Calculated properties

Heusler CeAu2In by optPBE-vdW (remark: doubtful: the run may have ended in a false, metastable or unconverged electronic or spin state) => total magnetic moment 0.00 μB/formula unit
Mn2NCl (P-4m2) by DFT (PBE) (remark: another spin order may be lower) => total magnetic moment 5.13 μB/formula unit
PtIrO4 (I41md) by DFT (r2SCAN) => total magnetic moment 0.00 μB/formula unit
Cu4ZnCoPb2Se8 (Amm2) by hybrid DFT (HSE06) (remark: another spin order may be lower) => total magnetic moment 2.47 μB/formula unit
rhombohedral potassium metaniobate by r2SCANh => total magnetic moment 0.00 μB/formula unit
Cs3Cd2CoF9 (Amm2) by PBE+U (remark: another spin order may be lower) => total magnetic moment 3.0 μB/formula unit
RbVO2 (Ima2) by r2SCAN+U => total magnetic moment 0.00 μB/formula unit
Sr3ZrRuO7 (I4mm) by AM05 (remark: doubtful: the run may have ended in a false, metastable or unconverged electronic or spin state) => total magnetic moment 0.00 μB/formula unit
Mn2NbS6 (C2/m) by r2SCAN+rVV10 => total magnetic moment 5.23 μB/formula unit
CrAsCl (P3m1) by rev-vdW-DF2 (remark: not the ground state) => total magnetic moment 3.14 μB/formula unit
Lu2FeGa6 (Fm-3m) by DFT (PBE) => total magnetic moment 0.00 μB/formula unit
TaOsC (P3m1) by DFT (r2SCAN) => total magnetic moment 0.00 μB/formula unit
LaYMn2O6 (P-3m1) by DFT (PBEsol) (remark: another spin order may be lower) => total magnetic moment 8.0 μB/formula unit
Mn3FeSi4 (R3) by DFT-LDA => total magnetic moment 2.90 μB/formula unit
RbNbN2 (Pbca) by DFT (r2SCAN) => total magnetic moment 0.00 μB/formula unit
Ag2HgGeSeS3 (Cm) by DFT (r2SCAN) => total magnetic moment 0.00 μB/formula unit
Mn2FeCo (Immm) by revPBE (remark: another spin order may be lower) => total magnetic moment 6.52 μB/formula unit
CaMnFeO4 (Pnma) by r2SCAN+U => total magnetic moment 1.00 μB/formula unit
Li2Sr2Te3 (R-3m) by DFT (PBE) => total magnetic moment 0.00 μB/formula unit
MgHgTe2 (R3m) by r2SCAN+rVV10 => total magnetic moment 0.00 μB/formula unit
cobalt blue (CoAl2O4) by DFT (r2SCAN) => total magnetic moment 0.00 μB/formula unit
VLiI2F (P2/m) by hybrid DFT (HSE06) => total magnetic moment 0.00 μB/formula unit
CaFeBiHfO6 (R3) by DFT-LDA (remark: not the ground state) => total magnetic moment 5.00 μB/formula unit
CuBrCl (P21/m) by r2SCAN+D3(BJ) (remark: doubtful; another spin order may be lower) => total magnetic moment 1.00 μB/formula unit
Cu3Co (Pm-3m) by r2SCAN+rVV10 (remark: another spin order may be lower) => total magnetic moment 1.73 μB/formula unit
FeCo2SnN (P4/mmm) by DFT (r2SCAN) => total magnetic moment 1.06 μB/formula unit
MgHfNiPt (F-43m) by DFT (r2SCAN) => total magnetic moment 0.00 μB/formula unit
Li3Sn (P63/mmc) by DFT (PBE) => total magnetic moment 0.00 μB/formula unit
Ti3Au2Pb (P4/mmm) by hybrid DFT (HSE06) (remark: another spin order may be lower) => total magnetic moment 3.77 μB/formula unit
LaCo2Zn9 (I41/amd) by DFT (r2SCAN) => total magnetic moment 0.00 μB/formula unit